Simulation summary

cryolite-type Na3YCl6 / r²SCAN / ρ 2.46 g/cm^3 / decomposition energy ΔE_d (compound minus competing phases) 8 meV/atom / cohesive energy 3.83 eV per atom
AlBr3 (Imm2) / r2SCAN+rVV10 / ρ 3.57 g/cm^3 / decomposition energy ΔE_d (compound minus competing phases) 45 meV/atom / cohesive energy 3.25 eV per atom [expt.: AlBr3 (P21/c): cohesive energy = 2.95 eV per atom (heats of formation); AlBr3 (monoclinic, P21/c): density = 3.2 g/cm³ (298 K)]
K3ZnP2H (Cm) / r²SCAN / ρ 1.95 g/cm^3 / cohesive energy 2.31 eV per atom
RaMn2ThO6 (P4/mmm) / r²SCAN / ρ 8.86 g/cm^3 / decomposition energy ΔE_d (compound minus competing phases) 73 meV/atom / cohesive energy 5.94 eV per atom / density of states at the Fermi level 0.12 per eV per atom
NaGe2N3 (Cmc21) / r²SCAN / ρ 4.78 g/cm^3 / cohesive energy 4.21 eV per atom
Sr2ScVO6 (C2/m) / r²SCAN / ρ 5.00 g/cm^3 / decomposition energy ΔE_d (compound minus competing phases) 63 meV/atom / cohesive energy 6.18 eV per atom
NaRuSn4 (I4/mcm) / r²SCAN / ρ 7.24 g/cm^3 / cohesive energy 3.51 eV per atom / density of states at the Fermi level 0.37 per eV per atom
L10 PtZn (P4/mmm) / r2SCAN+rVV10 / ρ 15.47 g/cm^3 / decomposition energy ΔE_d (compound minus competing phases) -88 meV/atom / cohesive energy 4.53 eV per atom / density of states at the Fermi level 0.21 per eV per atom
Na3GeS3 (R-3) / r2SCAN+rVV10 / ρ 2.58 g/cm^3 / decomposition energy ΔE_d (compound minus competing phases) 8 meV/atom / cohesive energy 3.48 eV per atom
KWPN4 (I-4) / PBE / ρ 4.06 g/cm^3 / cohesive energy 5.33 eV per atom
Cs2OsF6 (P-3m1) / r²SCAN / ρ 5.60 g/cm^3 / decomposition energy ΔE_d (compound minus competing phases) -24 meV/atom / cohesive energy 4.18 eV per atom
NiIn2S4 (Imma) / r2SCAN+rVV10 / ρ 4.78 g/cm^3 / decomposition energy ΔE_d (compound minus competing phases) -8 meV/atom / cohesive energy 3.91 eV per atom [expt.: NiIn2S4 (inverse spinel, Fd-3m): density = 4.8 g/cm³]
Ti2AlB2 (P-6m2) / PBE / ρ 3.96 g/cm^3 / cohesive energy 6.09 eV per atom / density of states at the Fermi level 0.33 per eV per atom
Li3BaCd2 (P6/mmm) / PBEsol / ρ 4.26 g/cm^3 / density of states at the Fermi level 0.44 per eV per atom
Na2V2OS2 (I4/mmm) / r2SCAN+rVV10 / ρ 3.36 g/cm^3 / decomposition energy ΔE_d (compound minus competing phases) 24 meV/atom / cohesive energy 4.58 eV per atom
Li3Fe2O6 (Fdd2) / r2SCAN+U / ρ 3.79 g/cm^3 / decomposition energy ΔE_d (compound minus competing phases) 84 meV/atom
Mn3O2(PO4)2 (P-1) / r2SCAN+U / ρ 3.83 g/cm^3
La2TeI4 (P21/m) / r2SCAN+D4 / ρ 5.35 g/cm^3 / decomposition energy ΔE_d (compound minus competing phases) 30 meV/atom
Lu2SF4 (R-3m) / r2SCAN+rVV10 / ρ 8.43 g/cm^3 / decomposition energy ΔE_d (compound minus competing phases) 52 meV/atom / cohesive energy 6.15 eV per atom
CsLiWO4 (Cc) / r²SCAN / ρ 4.47 g/cm^3 / decomposition energy ΔE_d (compound minus competing phases) -25 meV/atom / cohesive energy 5.51 eV per atom
K5Ag2Se2Cl3 (I4/mmm) / rev-vdW-DF2 / ρ 3.27 g/cm^3 / decomposition energy ΔE_d (compound minus competing phases) 24 meV/atom
BaHfIr5B2 (P4/mmm) / PBE / ρ 14.01 g/cm^3 / decomposition energy ΔE_d (compound minus competing phases) 41 meV/atom / cohesive energy 6.98 eV per atom / density of states at the Fermi level 0.53 per eV per atom
Mn2FeSn3 (Cmmm) / PBE / ρ 7.83 g/cm^3 / decomposition energy ΔE_d (compound minus competing phases) -6 meV/atom / cohesive energy 3.71 eV per atom / density of states at the Fermi level 0.51 per eV per atom
NaBa3SiSb (P21/m) / r2SCAN+rVV10 / ρ 4.44 g/cm^3 / cohesive energy 3.30 eV per atom